* FePd3O6 (Cmmm): r²SCAN+U Néel temperature 19 K, mean-field transition temperature TMF 44 K, Curie–Weiss temperature -46 K
* Co2WGa (P4/mmm): r²SCAN (remark: The state that began with all its spins parallel has lost its moments, and lies 71 meV per spin above this order in r2SCAN, which is far less than parallel spins do in the model. So its spins don't follow the model, and none of these values can be relied on) Néel temperature 371 K, mean-field transition temperature TMF 609 K, Curie–Weiss temperature -852 K, magnon bandwidth 356 meV
* Zn2MnSbO6 (P21/m): r²SCAN+U (remark: Some of its fitted couplings may be false, so none of these values can be relied on) Néel temperature 28 K, mean-field transition temperature TMF 45 K, Curie–Weiss temperature 25 K, magnon bandwidth 10 meV, highest magnon speed 1.4 km/s, minimum spin-wave velocity 0.67 km/s
* Ni2InGeO6 (P1): r²SCAN+U Néel temperature 117 K, mean-field transition temperature TMF 180 K, Curie–Weiss temperature 59 K, magnon bandwidth 116 meV, highest magnon speed 11 km/s, minimum spin-wave velocity 8.9 km/s
* GdLuO3 (Pnma): r²SCAN Néel temperature 3.9 K, mean-field transition temperature TMF 5.3 K, Curie–Weiss temperature -4.7 K, magnon bandwidth 0.41 meV, highest magnon speed 0.15 km/s
* La2NiPdO6 (C2/m): r²SCAN Néel temperature 108 K, mean-field transition temperature TMF 133 K, magnon bandwidth 37 meV
* CrNbF6 (P-1): r²SCAN+U Néel temperature 44 K, mean-field transition temperature TMF 67 K, Curie–Weiss temperature 24 K, magnon bandwidth 41 meV, highest magnon speed 2.1 km/s, minimum spin-wave velocity 0.94 km/s
* BaMnFeF7 (Cc): r²SCAN+U Néel temperature 59 K, mean-field transition temperature TMF 155 K, Curie–Weiss temperature -130 K, magnon bandwidth 19 meV, highest magnon speed 3.3 km/s, minimum spin-wave velocity 2.0 km/s; vs expt.: BaMnFeF7 (P21/c): Néel temperature 85 K
* Mg2ScCr3Se8 (R-3m): r²SCAN Néel temperature 91 K, mean-field transition temperature TMF 181 K, Curie–Weiss temperature 162 K, magnon bandwidth 52 meV, highest magnon speed 2.4 km/s, minimum spin-wave velocity 1.5 km/s
* 6H-Ba3ZnRu2O9: r²SCAN (remark: With all its spins parallel, the crystal lies 259 meV per spin above this order in r2SCAN, which is far more than in the model. So its spins don't follow the model, and none of these values can be relied on) Néel temperature 105 K, mean-field transition temperature TMF 271 K, Curie–Weiss temperature -353 K, magnon bandwidth 60 meV, highest magnon speed 32 km/s, minimum spin-wave velocity 7.2 km/s
* Hg2MnCl6 (C2/m): r²SCAN+U+rVV10 Néel temperature 4.2 K, mean-field transition temperature TMF 10 K, Curie–Weiss temperature 7.6 K, magnon bandwidth 2.2 meV, highest magnon speed 0.17 km/s, minimum spin-wave velocity 0.10 km/s
* Rb3CoCl5 (I4/mcm): r²SCAN+U+rVV10 Néel temperature 0.51 K, mean-field transition temperature TMF 0.70 K, Curie–Weiss temperature -0.51 K, magnon bandwidth 0.14 meV, highest magnon speed 0.095 km/s, minimum spin-wave velocity 0.05 km/s; vs expt.: Néel temperature 1.14 K (tetragonal, specific heat)